DFT results

CaHf2Rh3 in P4/mmm was studied in r²SCAN, where its energy above the ground-state hull equals 0.0 meV per atom, its cohesive energy of the solid equals 6.03 eV atom⁻¹, its density of states at the Fermi energy equals 0.51 per eV per atom, its bare Sommerfeld coefficient equals 7.20 mJ/(mol K²), its density ρ equals 10.63 g/cm³ and its formation energy per atom including spin-orbit coupling equals -0.846 eV atom⁻¹.
Within r²SCAN, Mg4RhPtGe2 in P-6m2, #187 is found to have an energy above the ground-state hull of 12 meV per atom, a cohesive energy of the solid of 3.79 eV atom⁻¹, a density of states at the Fermi energy of 0.17 per eV per atom, a bare Sommerfeld coefficient of 3.12 mJ/(mol K²), a density ρ of 6.44 g/cm³ and a formation energy per atom including spin-orbit coupling of -0.573 eV atom⁻¹.
Ba4Pt5P5 in Cmcm, #63 was studied in r²SCAN, where its energy above the ground-state hull equals 123 meV per atom, its cohesive energy of the solid equals 4.88 eV atom⁻¹, its density of states at the Fermi energy equals 0.36 per eV per atom, its bare Sommerfeld coefficient equals 11.8 mJ/(mol K²), its density ρ equals 9.00 g/cm³ and its formation energy per atom including spin-orbit coupling equals -1.033 eV atom⁻¹.
Within r²SCAN, LaHfSn3 in P63/mmc, #194 is found to have an energy above the ground-state hull of 33 meV per atom, a cohesive energy of the solid of 4.58 eV atom⁻¹, a density of states at the Fermi energy of 0.25 per eV per atom, a bare Sommerfeld coefficient of 2.90 mJ/(mol K²), a density ρ of 8.21 g/cm³ and a formation energy per atom including spin-orbit coupling of -0.569 eV atom⁻¹.
La4Ni3Al16 in P4/mmm, #123 was studied in r²SCAN, where its energy above the ground-state hull equals 114 meV per atom, its cohesive energy of the solid equals 4.22 eV atom⁻¹, its density of states at the Fermi energy equals 0.26 per eV per atom, its bare Sommerfeld coefficient equals 14.3 mJ/(mol K²) and its density ρ equals 4.42 g/cm³.
Within r²SCAN+rVV10, Rb4Pu3HfSe8 in R-3m is found to have an energy above the ground-state hull of 10 meV per atom, a cohesive energy of the solid of 4.41 eV atom⁻¹, a density of states at the Fermi energy of 0.52 per eV per atom, a bare Sommerfeld coefficient of 19.7 mJ/(mol K²), a density ρ of 6.40 g/cm³ and a formation energy per atom including spin-orbit coupling of -1.711 eV atom⁻¹.
ZrGeAs in P4/nmm, #129 was studied in r²SCAN, where its energy above the ground-state hull equals 73 meV per atom, its cohesive energy of the solid equals 4.96 eV atom⁻¹, its density of states at the Fermi energy equals 0.30 per eV per atom, its bare Sommerfeld coefficient equals 2.16 mJ/(mol K²) and its density ρ equals 6.98 g/cm³.
Ti6IrN4 in Cmcm, #63 was studied in r²SCAN, where its energy above the ground-state hull equals 29 meV per atom, its cohesive energy of the solid equals 6.59 eV atom⁻¹, its density of states at the Fermi energy equals 0.49 per eV per atom, its bare Sommerfeld coefficient equals 12.9 mJ/(mol K²), its density ρ equals 7.15 g/cm³ and its formation energy per atom including spin-orbit coupling equals -1.641 eV atom⁻¹.
Ag14SnGe in Amm2, #38 was studied in r²SCAN, where its energy above the ground-state hull equals 51 meV per atom, its cohesive energy of the solid equals 2.91 eV atom⁻¹, its density of states at the Fermi energy equals 0.26 per eV per atom, its bare Sommerfeld coefficient equals 9.8 mJ/(mol K²), its density ρ equals 9.95 g/cm³ and its formation energy per atom including spin-orbit coupling equals 0.052 eV atom⁻¹.
Ca4Zn3In in I4/mmm, #139 was studied in r²SCAN, where its energy above the ground-state hull equals 51 meV per atom, its cohesive energy of the solid equals 2.21 eV atom⁻¹, its density of states at the Fermi energy equals 0.57 per eV per atom, its bare Sommerfeld coefficient equals 10.64 mJ/(mol K²) and its density ρ equals 3.84 g/cm³.
Mn2CoRh in Imm2, #44 was studied in r²SCAN, where its energy above the ground-state hull equals 78 meV per atom, its cohesive energy of the solid equals 4.39 eV atom⁻¹, its density of states at the Fermi energy equals 0.56 per eV per atom, its bare Sommerfeld coefficient equals 5.28 mJ/(mol K²) and its density ρ equals 8.55 g/cm³.
Sc3HfRh4 in R-3m, #166 was studied in r²SCAN, where its energy above the ground-state hull equals 3 meV per atom, its cohesive energy of the solid equals 6.07 eV atom⁻¹, its density of states at the Fermi energy equals 0.59 per eV per atom, its bare Sommerfeld coefficient equals 11.20 mJ/(mol K²), its density ρ equals 8.97 g/cm³ and its formation energy per atom including spin-orbit coupling equals -1.039 eV atom⁻¹.
Zr6AgTe2 in P-62m, #189 was studied in r²SCAN, where its energy above the ground-state hull equals 38 meV per atom, its cohesive energy of the solid equals 5.11 eV atom⁻¹, its density of states at the Fermi energy equals 0.52 per eV per atom, its bare Sommerfeld coefficient equals 11.16 mJ/(mol K²), its density ρ equals 7.54 g/cm³ and its formation energy per atom including spin-orbit coupling equals -0.490 eV atom⁻¹.
Within r²SCAN, SrNiP in Cmce, #64 is found to have an energy above the ground-state hull of 0.0 meV per atom, a cohesive energy of the solid of 4.28 eV atom⁻¹, a density of states at the Fermi energy of 0.09 per eV per atom, a bare Sommerfeld coefficient of 0.63 mJ/(mol K²) and a density ρ of 4.80 g/cm³.
Y6In2N in Fm-3m, #225 was studied in r²SCAN, where its energy above the ground-state hull equals 61 meV per atom, its cohesive energy of the solid equals 4.57 eV atom⁻¹, its density of states at the Fermi energy equals 0.81 per eV per atom, its bare Sommerfeld coefficient equals 17.19 mJ/(mol K²) and its density ρ equals 5.62 g/cm³.
Y6Ge2BiTe3 in C2/m, #12 was studied in r²SCAN+rVV10, where its energy above the ground-state hull equals 2 meV per atom, its cohesive energy of the solid equals 5.11 eV atom⁻¹, its density of states at the Fermi energy equals 0.20 per eV per atom, its bare Sommerfeld coefficient equals 5.8 mJ/(mol K²), its density ρ equals 6.20 g/cm³ and its formation energy per atom including spin-orbit coupling equals -1.421 eV atom⁻¹.
Within r²SCAN, W4MoCr5 in P4/mmm, #123 is found to have an energy above the ground-state hull of 154 meV per atom, a cohesive energy of the solid of 5.34 eV atom⁻¹, a density of states at the Fermi energy of 0.44 per eV per atom, a bare Sommerfeld coefficient of 10.4 mJ/(mol K²), a density ρ of 13.31 g/cm³ and a formation energy per atom including spin-orbit coupling of 0.159 eV atom⁻¹.
Y4Ru3Au in P4/mmm was studied in r²SCAN, where its energy above the ground-state hull equals 19 meV per atom, its cohesive energy of the solid equals 5.33 eV atom⁻¹, its density of states at the Fermi energy equals 0.46 per eV per atom, its bare Sommerfeld coefficient equals 8.64 mJ/(mol K²), its density ρ equals 8.74 g/cm³ and its formation energy per atom including spin-orbit coupling equals -0.484 eV atom⁻¹.
Within r²SCAN, TaMoB3 in Cmcm, #63 is found to have an energy above the ground-state hull of 16 meV per atom, a cohesive energy of the solid of 7.07 eV atom⁻¹, a density of states at the Fermi energy of 0.28 per eV per atom, a bare Sommerfeld coefficient of 3.30 mJ/(mol K²), a density ρ of 10.69 g/cm³ and a formation energy per atom including spin-orbit coupling of -0.638 eV atom⁻¹.
Within r²SCAN, Ti5Pt4Au in P4/mmm, #123 is found to have an energy above the ground-state hull of 27 meV per atom, a cohesive energy of the solid of 5.83 eV atom⁻¹, a density of states at the Fermi energy of 0.63 per eV per atom, a bare Sommerfeld coefficient of 14.8 mJ/(mol K²), a density ρ of 12.91 g/cm³ and a formation energy per atom including spin-orbit coupling of -0.875 eV atom⁻¹.
Within r²SCAN, Ta5FeRu4 in P4/mmm, #123 is found to have an energy above the ground-state hull of 49 meV per atom, a cohesive energy of the solid of 7.28 eV atom⁻¹, a density of states at the Fermi energy of 0.56 per eV per atom, a bare Sommerfeld coefficient of 13.3 mJ/(mol K²), a density ρ of 14.6 g/cm³ and a formation energy per atom including spin-orbit coupling of -0.327 eV atom⁻¹.
Within r²SCAN, ScZrGe2 in Amm2, #38 is found to have an energy above the ground-state hull of 3 meV per atom, a cohesive energy of the solid of 5.25 eV atom⁻¹, a density of states at the Fermi energy of 0.35 per eV per atom, a bare Sommerfeld coefficient of 3.32 mJ/(mol K²) and a density ρ of 6.18 g/cm³.
Within r²SCAN, Ca5Ag6In in Immm, #71 is found to have an energy above the ground-state hull of 80 meV per atom, a cohesive energy of the solid of 2.77 eV atom⁻¹, a density of states at the Fermi energy of 0.52 per eV per atom, a bare Sommerfeld coefficient of 14.8 mJ/(mol K²) and a density ρ of 5.56 g/cm³.
pyrochlore Cu2Hg2SF6 was studied in r²SCAN, where its energy above the ground-state hull equals 7 meV per atom, its cohesive energy of the solid equals 3.04 eV atom⁻¹, its density of states at the Fermi energy equals 0.29 per eV per atom, its bare Sommerfeld coefficient equals 7.5 mJ/(mol K²), its density ρ equals 7.23 g/cm³ and its formation energy per atom including spin-orbit coupling equals -1.503 eV atom⁻¹.